First-principles data

VPd$_{6}$Au$_{2}$ (space group C2/m, no. 12) by PBEsol+DMFT → linear specific heat coefficient γ 37.476 mJ/(mol K²)
YZnNiPb2 (space group I-4m2) by PBEsol+DMFT → linear specific heat coefficient γ 3.215 mJ/(mol K²)
Co3AgAu2Sb6 (space group R-3) by PBEsol+DMFT → linear specific heat coefficient γ 26.47 mJ/(mol K²)
Ba$_{4}$Sr$_{6}$CoPd (space group Pmmm, no. 47) by PBEsol+DMFT → linear specific heat coefficient γ 47.36 mJ/(mol K²)